Computed values

compound, symmetry, method, result
Hg3SnTe2F6, P-3m1, r2SCAN+rVV10, avg. Bader vol. (Hg) 28.4 Å³; avg. Bader vol. (Sn) 9.3 Å³; avg. Bader vol. (Te) 32.2 Å³; avg. Bader vol. (F) 15.5 Å³
chalcopyrite In0.5Ga0.5P, I-42d, r2SCAN meta-GGA, avg. Bader vol. (In) 21.0 Å³; avg. Bader vol. (Ga) 15.1 Å³; avg. Bader vol. (P) 27.6 Å³
C8H15Cl3N2O4, P2_1, r2SCAN+rVV10, avg. Bader vol. (C) 6.9 Å³; avg. Bader vol. (H) 4.8 Å³; avg. Bader vol. (O) 16.9 Å³; avg. Bader vol. (N) 12.6 Å³; avg. Bader vol. (Cl) 28.3 Å³
BaSrZn2Bi4, I4mm, r2SCAN+rVV10, avg. Bader vol. (Ba) 28.6 Å³; avg. Bader vol. (Sr) 20.7 Å³; avg. Bader vol. (Zn) 18.5 Å³; avg. Bader vol. (Bi) 39.3 Å³
C5H3N3O5, Pna2_1, r2SCAN+rVV10, avg. Bader vol. (C) 8.3 Å³; avg. Bader vol. (H) 3.8 Å³; avg. Bader vol. (O) 15.7 Å³; avg. Bader vol. (N) 8.7 Å³
Cs4SrHg3F12, Im-3m, r2SCAN meta-GGA, avg. Bader vol. (Cs) 34.4 Å³; avg. Bader vol. (Sr) 16.1 Å³; avg. Bader vol. (Hg) 17.7 Å³; avg. Bader vol. (F) 15.8 Å³
Sr6ZnIr2O12, C2/m, r2SCAN meta-GGA, avg. Bader vol. (Sr) 16.6 Å³; avg. Bader vol. (Zn) 8.0 Å³; avg. Bader vol. (Ir) 10.8 Å³; avg. Bader vol. (O) 13.6 Å³
ScAgGa2, Cmcm, r2SCAN meta-GGA, avg. Bader vol. (Sc) 12.3 Å³; avg. Bader vol. (Ag) 21.1 Å³; avg. Bader vol. (Ga) 18.8 Å³
TaGaAl, Cmcm, r2SCAN meta-GGA, avg. Bader vol. (Ta) 18.1 Å³; avg. Bader vol. (Ga) 16.4 Å³; avg. Bader vol. (Al) 13.6 Å³
Li8Nb2O9, P-1, r2SCAN meta-GGA, avg. Bader vol. (Li) 3.0 Å³; avg. Bader vol. (Nb) 8.9 Å³; avg. Bader vol. (O) 15.2 Å³
Na2AgCeBr6, C2, r2SCAN+U, avg. Bader vol. (Na) 9.7 Å³; avg. Bader vol. (Ag) 20.8 Å³; avg. Bader vol. (Ce) 21.0 Å³; avg. Bader vol. (Br) 41.0 Å³
Ba3InSe4Cl, I4/mcm, r2SCAN+rVV10, avg. Bader vol. (Ba) 27.0 Å³; avg. Bader vol. (In) 19.0 Å³; avg. Bader vol. (Se) 36.3 Å³; avg. Bader vol. (Cl) 30.2 Å³
Rb2NiMnS4, Fddd, r2SCAN+rVV10, avg. Bader vol. (Rb) 27.5 Å³; avg. Bader vol. (Ni) 12.1 Å³; avg. Bader vol. (Mn) 10.9 Å³; avg. Bader vol. (S) 31.4 Å³
Nb5Al3B, P6_3/mcm, r2SCAN meta-GGA, avg. Bader vol. (Nb) 16.7 Å³; avg. Bader vol. (Al) 15.8 Å³; avg. Bader vol. (B) 11.9 Å³
Sr5Bi3Br, P6_3/mcm, r2SCAN+rVV10, avg. Bader vol. (Sr) 21.7 Å³; avg. Bader vol. (Bi) 56.8 Å³; avg. Bader vol. (Br) 33.3 Å³
Nb4FeBi2, I4/mcm, r2SCAN meta-GGA, avg. Bader vol. (Nb) 16.9 Å³; avg. Bader vol. (Fe) 13.6 Å³; avg. Bader vol. (Bi) 30.1 Å³
CaBi2O(BO3)2, Pnma, r2SCAN+rVV10, avg. Bader vol. (Ca) 11.4 Å³; avg. Bader vol. (Bi) 18.4 Å³; avg. Bader vol. (B) 1.6 Å³; avg. Bader vol. (O) 14.1 Å³
Y2Pd4InSn3, P-4m2, r2SCAN meta-GGA, avg. Bader vol. (Y) 17.7 Å³; avg. Bader vol. (Pd) 22.9 Å³; avg. Bader vol. (In) 20.4 Å³; avg. Bader vol. (Sn) 22.6 Å³
Ca2Cu4GeP3, P-4m2, r2SCAN meta-GGA, avg. Bader vol. (Ca) 12.9 Å³; avg. Bader vol. (Cu) 13.5 Å³; avg. Bader vol. (Ge) 18.1 Å³; avg. Bader vol. (P) 20.7 Å³
K2Cu2USe4, C2/m, r2SCAN+rVV10, avg. Bader vol. (K) 21.0 Å³; avg. Bader vol. (Cu) 14.2 Å³; avg. Bader vol. (U) 20.3 Å³; avg. Bader vol. (Se) 32.5 Å³
Cu2GeS3 (copper germanium sulphide), Cmc2_1, r2SCAN meta-GGA, avg. Bader vol. (Cu) 13.6 Å³; avg. Bader vol. (Ge) 13.6 Å³; avg. Bader vol. (S) 23.0 Å³
V2PdPt, P4/mmm, r2SCAN meta-GGA, avg. Bader vol. (V) 10.3 Å³; avg. Bader vol. (Pd) 16.6 Å³; avg. Bader vol. (Pt) 19.7 Å³
Ba5Ge3, P4/ncc, r2SCAN meta-GGA, avg. Bader vol. (Ba) 33.8 Å³; avg. Bader vol. (Ge) 45.5 Å³
K2Sb2Se5, P-1, r2SCAN+rVV10, avg. Bader vol. (K) 23.3 Å³; avg. Bader vol. (Sb) 28.3 Å³; avg. Bader vol. (Se) 35.4 Å³
Cs2ScInTe4, Fddd, r2SCAN+rVV10, avg. Bader vol. (Cs) 42.6 Å³; avg. Bader vol. (Sc) 13.1 Å³; avg. Bader vol. (In) 23.8 Å³; avg. Bader vol. (Te) 55.4 Å³
Ag6TiCl12, R-3, r2SCAN+rVV10, avg. Bader vol. (Ag) 18.9 Å³; avg. Bader vol. (Ti) 8.3 Å³; avg. Bader vol. (Cl) 26.0 Å³
PbBiF7, P21, r2SCAN meta-GGA, avg. Bader vol. (Pb) 13.1 Å³; avg. Bader vol. (Bi) 15.9 Å³; avg. Bader vol. (F) 15.9 Å³
Mn2Pt5Ge, Pbam, r2SCAN meta-GGA, avg. Bader vol. (Mn) 9.7 Å³; avg. Bader vol. (Pt) 17.7 Å³; avg. Bader vol. (Ge) 11.9 Å³
CaGe3S4, Pm, r2SCAN+rVV10, avg. Bader vol. (Ca) 13.2 Å³; avg. Bader vol. (Ge) 17.5 Å³; avg. Bader vol. (S) 24.9 Å³
Pt6AlSn, P4/mmm, r2SCAN meta-GGA, avg. Bader vol. (Pt) 17.6 Å³; avg. Bader vol. (Al) 5.2 Å³; avg. Bader vol. (Sn) 13.5 Å³
Tl3ThSb3Se8, R-3m, r2SCAN+rVV10, avg. Bader vol. (Tl) 30.7 Å³; avg. Bader vol. (Th) 22.2 Å³; avg. Bader vol. (Sb) 22.4 Å³; avg. Bader vol. (Se) 33.2 Å³
In2Nb3Se4S2, P-6m2, r2SCAN+rVV10, avg. Bader vol. (In) 24.2 Å³; avg. Bader vol. (Nb) 13.9 Å³; avg. Bader vol. (Se) 26.5 Å³; avg. Bader vol. (S) 21.6 Å³